Simulation summary

| Crystal | Symmetry | Case | Method | Remark | Result |
|---|---|---|---|---|---|
| cubic Y4Ru3 | I-43m, #217 | - | r2SCAN | - | unscreened Drude plasma energy 4.51 eV; lowest plasmon frequency 11.55 eV; total solar absorptance of an opaque surface 45 %; visible light transmission (VLT) through a 10 nm film 27 %; interband ε_2 averaged over 800–2500 nm 24 |
| orthorhombic Fe5Pt6Ge | Immm, #71 | - | r2SCAN | - | mean Bader charge on iron atoms 0.77 e; mean Bader charge on platinum atoms -0.74 e; mean Bader charge on germanium atoms 0.59 e |
| ordered Hf0.5Zr0.5O2 | Pc, #7 | Y_Hf-H_i pair, ordered alloy structure | PBE0 | - | E(0/+1) - E_VBM 0.81 eV; E(-2/0) - E_VBM 4.41 eV |
| amorphous niobium zirconium oxide (Nb0.87Zr0.13O2.435) | - | - | r2SCAN with HSE06's shift | a learned potential made the glass | calculated E_Tauc 4.10 eV |